Crystal  Symmetry  Case  Theory  Result
Ca3SnI8  R-3m, no. 166  -  r²SCAN+rVV10  per-atom electron population of the occupied Sn(5s) states 2.0; normalized first moment of the occupied Sn 5s projected density of states about the VBM -5.26 eV; per-atom electron population of the occupied Sn(5p) states 1.7; per-atom electron population of the occupied I(5p) states 5.6; normalized first moment of the occupied I 5p projected density of states about the VBM -1.98 eV
Hf3V2C4N  R3m  -  MACE-MPA-0 (machine-learned potential)  atomic volume 11 Å³ per atom
monoclinic Pb2O3(10-1) grown on cubic Mg2Sn(110)  -  -  r²SCAN+rVV10 with HSE06 band edges  valence band step from the substrate to the film -1.99 eV; conduction band step from the substrate to the film -0.04 eV
C10H8Br2Cl2CuN2  P2_1/c, no. 14  -  r²SCAN+rVV10  atomic volume 13 Å³ per atom
chalcopyrite AgAlS2 (101) surface  -  Ag termination above S, from the bulk band edges  HSE  E_vac − E_CBM 3.4 eV
La2Rh5Cu2In  P4/mbm  -  r²SCAN  Fermi-level density of states 0.77 per eV per atom
Gd5As2O10F  P1  -  r²SCAN shifted to the HSE06 gap  refractive index in the long-wavelength limit 1.95; ε_inf 3.81; refractive index at 589 nm 1.99; Δn(λ → ∞) 0.063; double refraction for 589 nm light 0.070; Abbe coefficient 36
LaY3Sc4O12  Pm, no. 6  -  HSE  net spin moment 0.0 μB per atom
Cd2MgZn3Se6  P1  on the lattice of Cd2MgZn3S6  HSEsol  computed smallest direct gap 2.581 eV
Bi3InSe6  R3m, no. 160  -  r²SCAN+rVV10  energy above the convex hull 4 meV atom⁻¹; cohesive energy per atom 3.14 eV/atom; crystal density 7.18 g/cm³; DFT+SOC formation energy -0.415 eV/atom
HgZn3SeTe3  P3m1  -  Stillinger-Weber (force field)  min. optical phonon freq. at Γ (imag. as negative) 34.55 cm^-1
R-3m NaHoS2(10-14) on R-3m CaCN2(01-12)  -  -  r²SCAN+rVV10  work of separation 0.635 J m-2; shortest distance across the interface 2.41 angstrom; interfacial dipole shift 0.948 eV
NaSi3As3  Pbam, no. 55  -  r²SCAN  average Na Bader charge 0.86 e; average Si Bader charge 0.79 e; average As Bader charge -1.07 e
ThReB4  Cmmm  (010) surface, ending in Th over 2 B  r²SCAN  isotropic part of the surface stress tensor (positive for tension) 5.3 N/m
Cu2CoFe3(PO4)6  R3, no. 146  -  r²SCAN+U  net spin moment 0.0 μB per atom
Mg2Sn4Se5Te  P3m1, no. 156  -  GGA-PBEsol  computed energy gap 0.0 eV